crystal	symmetry	system	functional	remark	result
Ba₂LaO₆Ta	R-3	-1.2% biaxial strain in the (10-10) plane	MACE-MPA-0 (machine-learned potential)	-	E(ε) − E(0) 1.990 meV per atom; average of the two in-plane principal stresses (tension taken as positive) -1.948 GPa
Sc₆SnZn₅	Cmmm	-	r2SCAN meta-GGA	-	intraband plasma frequency 2.77 eV; rms electron group velocity at EF 2.64 ×10⁵ m/s; product of resistivity and mean free path 19.4 ×10⁻¹⁶ Ω m²; ħω_p,min 2.47 eV; highest plasma frequency ωp in any direction 2.92 eV; ρ × λ (best axis) 17.3 ×10⁻¹⁶ Ω m²
OPb	Pnma	2D slab, 1 layer	r2SCAN+rVV10	-	energy of cleavage 0.3 J/m2
AlHfPt	P-62m	point defect Ag_{Pt} (next to 3 Al and 6 Hf), 1 in 9	DFT-LDA	doubtful: it includes the strain energy of another functional's geometry	ΔE_sub 2.4 eV
ordered Al₀.₂₅Ga₀.₇₅As₀.₂₅Sb₀.₇₅	P3m1	-	PET-OMat-S (machine-learned potential)	-	ΔHf -0.2 eV atom⁻¹
Ba3Sn2O7	Cmmm	-	r2SCAN+rVV10	-	calculated volume deformation potential of the minimum direct band gap -3.65 eV; hydrostatic bulk modulus 69.7 GPa
ordered Ba₀.₆Sr₀.₄	P2₁/m	-	r2SCAN meta-GGA	-	average net Bader charge per Ba atom 0.17 e; average net Bader charge per Sr atom -0.25 e
AsNi₂Se₂	-	2D slab, two layers, parallel, Se over As	MVS	-	WF 5.7 eV